Simulation summary

Within DFT-r2SCAN, CoAg2Cu2 [I4/mmm, tetragonal] is found to have an elastic tensor component C13 of 119.6 GPa, an elastic tensor component C33 of 144.1 GPa, an elastic tensor component C44 of 63.12 GPa, a maximum local spin moment of 1.849 μ_B, an orbital moment of the most magnetic element of 0.084 μ_B and a VRH Poisson's ratio of 0.358.

Within optPBE-vdW, a neutral S vacancy (V_S) (next to 3 Hf) in a sheet of Hf2TiS4Se2 (27-atom host supercell, chemical potentials taken from the elemental phases) (remark: doubtful: it includes the strain energy of another functional's geometry) is found to have a defect formation enthalpy ΔHf of 3.13 eV.

MgGeIrO6 [P-31c, trigonal] was studied in DFT-r2SCAN, where its energy offset ΔE to the next same-spin valence band equals 0.00 eV.

Within DFT-HSE06, PdAuIn2 [P4/mmm, tetragonal] (using the PdNiIn2 cell parameters) is found to have a computed band gap of 0.00 eV.